First-principles data

When ilmenite NaBiO3 (space group R-3) is calculated with LAK, the unit cell volume (hexagonal axes, 30 atoms) is 430.8 Å³ and the volume per atom is 14.36 Å³.

When Cu4Ga3AlSe8 (space group P-4) is calculated with r2SCAN meta-GGA, the cell volume V is 348.2 Å³ and the number of formula units Z is 1.

When Mg₅Rh₆Si (magnesium rhodium silicide) (space group Cmmm, No. 65) is calculated with DFT (PBEsol), the unit cell volume (24 atoms) is 341.4 Å³.

When As1 Cd1 Hf1 N1 (space group R3̄m, No. 166) is calculated with PET-OMat-S (machine-learned potential), the volume of the conventional unit cell (hexagonal axes) is 441.2 Å³, the number of formula units Z is 6 and the volume per atom is 18.39 Å³.

We ran DFT-LDA on InAlPAs (space group R3m) and found that its unit cell volume (hexagonal axes, 12 atoms) is 282.9 Å³.

When germanium disulfide (space group Fdd2, No. 43) is calculated with PET-OMAD-S (machine-learned potential), the unit-cell volume is 1976 Å³ and the number of atoms in the cell is 72.

When YSc₃Al₂N₆ (yttrium scandium aluminum nitride) (space group Pm, No. 6) is calculated with DFT (PBEsol), the unit cell volume is 136.2 Å³ and the number of formula units Z is 1.

We ran PET-OMat-S (machine-learned potential) on gallium(III) telluride (space group P6₁, No. 169) and found that its unit cell volume (30 atoms) is 996.0 Å³.

When RbSnBi intermetallic (space group P6₃mc, No. 186) is calculated with r2SCAN+rVV10, the cell volume (6 atoms) is 240.5 Å³.

When Ca₃Mg₃Zn₂ intermetallic (space group P6̄2m, No. 189) is calculated with r2SCAN meta-GGA, the volume of the unit cell (Z = 1) is 215.6 Å³ and the volume per atom is 26.96 Å³.

We ran DFT-LDA on Mn₂CoMg intermetallic (space group F4̄3m, No. 216) (remark: not the ground state; doubtful) and found that its cell volume V (16 atoms) is 183.5 Å³ and its volume per atom is 11.47 Å³.

We ran PET-OMAD-S (machine-learned potential) on HfNb₂N₃ (hafnium niobium nitride) (space group I4/mmm, No. 139) and found that its conventional cell volume (Z = 2) is 130.5 Å³.

When Mg2Ni3Si (space group R-3m) is calculated with DFT (PBEsol), the cell volume (hexagonal axes) is 232.2 Å³, the number of formula units Z is 3 and the volume per atom is 12.90 Å³.

When Ir₃Se₈ (iridium selenide) (space group R3̄, No. 148) is calculated with r2SCAN meta-GGA, the volume of the conventional unit cell (hexagonal axes, Z = 3) is 653.4 Å³ and the volume per atom is 19.80 Å³.

When alpha-titanium aluminum carbide 312 is calculated with vdW-DF2, the volume of the unit cell (12 atoms) is 159.8 Å³.

We ran r2SCAN meta-GGA on Cr₄Ni₅Rh₄ intermetallic (space group I4/m, No. 87) and found that its cell volume (Z = 2) is 321.4 Å³.